First-principles data

When Li2O6PTa (#146) is calculated with revPBE, the conventional cell volume (hexagonal axes, 30 atoms) is 280.9 Å³.

When AcAgOSe (#129) is calculated with DFT-PBEsol, the conventional cell volume (Z = 2) is 163.1 Å³.

We ran DFT-PBE on CuPt-ordered InAlP2 (R3m) and found that its conventional cell volume (hexagonal axes) is 282.0 Å³ and its number of atoms in the cell is 12.

When InAl2N3 (Pmn21) is calculated with PET-MAD-S 1.6+D3(BJ) (machine-learned potential), the conventional cell volume is 142.2 Å³ and the number of formula units Z is 2.

When FeRhIn6 (Pmn21) is calculated with DFT-PBEsol, the conventional cell volume (16 atoms) is 337.9 Å³.

When Hg2SeTe3Zn2 (#156) is calculated with DFT-PBEsol, the conventional cell volume is 238.9 Å³ and the number of atoms in the cell is 8.

We ran HSEsol on Cu2LuS4Sc (#156) and found that its conventional cell volume (Z = 1) is 148.0 Å³.

When Co2CsNaP4S4Zr6 (#166) is calculated with DFT-r2SCAN, the conventional cell volume (hexagonal axes) is 1024 Å³ and the number of formula units Z is 3.